YAlO3 in R-3c was studied in r²SCAN, where its root-mean-square displacement of Y along one axis at 0 K equals 0.038 Å, its root-mean-square displacement of Al along one axis at 0 K equals 0.040 Å and its root-mean-square displacement of O along one axis at 0 K equals 0.055 Å.
NaBaH3 in Pnma was studied in HSE, where its atomic volume equals 16.6 Å^3/atom.
Within r²SCAN, Ge$_3$In$_2$Mg$_3$N$_8$ in P$\bar{4}$, tetragonal is found to have a calculated maximum gap around the Fermi energy of 1.855 eV and a calculated highest occupied to lowest unoccupied eigenvalue gap of 1.855 eV.
LuFe$_4$Cm$_3$O$_{12}$ in Pm, monoclinic was studied in r2SCAN+U, where its abs(m$_{spin}$) on Fe (SOC) equals 3.92 Bohr magnetons, its magnitude of the Cm spin magnetic moment with spin-orbit coupling equals 6.18 Bohr magnetons and its spin contribution to the total magnetic moment with SOC equals 6.83 μB per formula unit.
The (100) face of NaO$_4$TiY in Pbcm, orthorhombic (Na-terminated, with O beneath, from the bulk band edges) was studied in r²SCAN, where its valence band maximum below the vacuum level equals 5.05 eV.
Within r²SCAN, K3Mo2O6F3 in P63/mmc is found to have an electron effective mass m* of 5.30 m0.
Within HSE, the (001) face of ordered CaTe$_{0.2}$Se$_{0.8}$ in I4/m, tetragonal (Ca$_5$TeSe$_4$-terminated, with Ca$_5$TeSe$_4$ beneath, from the bulk band edges) is found to have a valence band maximum below the vacuum level of 5.12 eV.
CsFeSb in P4/nmm, tetragonal (external pressure of 8 GPa) was studied in GGA-PBEsol, where its atomic volume equals 23.7 Å^3/atom.
CuPt$_2$W in P4/mmm, tetragonal (under biaxial strain of -0.75% in the (100) plane) was studied in EAM (force field), where its atomic volume equals 14.6 Å^3/atom.
A complex of a H interstitial and a H interstitial (H$_{i}$–H$_{i}$) in SeZn was studied in r²SCAN, where its binding energy ((H$_{i}$–H$_{i}$)$^{••}$ from H$_{i}^{•}$ + H$_{i}^{•}$, positive = bound) equals -0.39 eV and its binding energy ((H$_{i}$–H$_{i}$)$^{×}$ from H$_{i}$′ + H$_{i}^{•}$, positive = bound) equals 2.59 eV.
Within r²SCAN, ordered CoRh$_2$Ga$_{0.5}$Al$_{0.5}$ in P4/mmm, tetragonal is found to have a logarithmic volume derivative of the magnetic moment of 0.24 and a bulk modulus B of 217 GPa.
A random alloy of Mo0.744W0.256S2 in R3m was studied in HSE, where its calculated band gap equals 1.46 eV.
Within r2SCAN+U, CrF$_4$Na$_2$ in P2$_1$/c, monoclinic is found to have a calculated minimum direct energy gap of 2.58 eV.
A neutral Co-site vacancy (VCo) in AuCoIn$_3$ in P3m1, trigonal (relative to the pure elements, supercell of 30 atoms) was studied in GGA-PBEsol, where its formation energy equals 0.08 eV.
Within r²SCAN, Pt15AlSn4 in P4/mmm is found to have a real part of the dielectric function at 633 nm of 15 and an imaginary part of the relative permittivity at 633 nm of 44.
CoSi$_3$Tb in I4mm, tetragonal was studied in r²SCAN, where its bulk resistivity at room temperature equals 22.0 uOhm cm.
I$_2$O$_6$S in C2/c, monoclinic was studied in r2SCAN and r2SCAN+rVV10, where its highest polar longitudinal optical phonon frequency equals 1148 cm-1.
Au$_3$Ga$_4$PdY$_2$ in P$\bar{4}$m2, tetragonal was studied in r²SCAN, where its nearest-neighbour Au–Ga distance equals 2.48 Å, its nearest-neighbour Pd–Ga distance equals 2.53 Å and its nearest-neighbour Y–Au distance equals 3.23 Å.
Within r2SCAN+rVV10, AsBiSb$_2$ in R3m, rhombohedral (remark: metallic, and in good metals electrons carry most of the heat) is found to have a Pugh's ratio B/G of 1.97, a P-wave velocity V$_P$ of 2.69 km/s, a sound velocity v$_T$ (shear mode) of 1.48 km/s, a v$_m$ of 1.65 km/s, a Debye temperature of 157 K and a minimum phonon thermal conductivity of 0.32 W m-1 K-1.
Within r2SCAN+rVV10, Cl$_2$Cs$_2$ORb$_2$ in I4/mmm, tetragonal is found to have a chlorine electric field gradient (V$_{zz}$) of -1.33 ×10²¹ V/m², a Cl quadrupolar asymmetry parameter η$_Q$ of 0.00, a Cl NQCC (absolute value) of 2.63 MHz and a highest Cl NQR frequency of 1.31 MHz.
Within r²SCAN, Ge$_2$Hf$_2$IrRh in Pmc2$_1$, orthorhombic is found to have a Bader volume averaged over Hf sites of 13.5 Å³, a Bader volume averaged over Rh sites of 18.4 Å³, a Bader volume averaged over Ir sites of 21.0 Å³ and a Bader volume averaged over Ge sites of 15.9 Å³.
Ni2Si on Si(001), with segregated Se was studied in r²SCAN, where its interface energy equals 1.08 J/m^2.
Br$_2$F$_2$Pt in Cmmm, orthorhombic was studied in r2SCAN+D3(BJ), where its electron effective mass m* equals 0.64 m0.
ordered SnSe$_{0.5}$S$_{0.5}$ in Pmn2$_1$, orthorhombic (calculated at 300 K) was studied in r2SCAN+rVV10, where its lattice contribution to the thermal conductivity along a within one grain of size 100 nm equals 2.4 W m-1 K-1, its κ$_L$ along b in a single 100 nm grain equals 0.56 W m-1 K-1 and its c-axis lattice thermal conductivity of a single 100 nm grain equals 1.2 W m-1 K-1.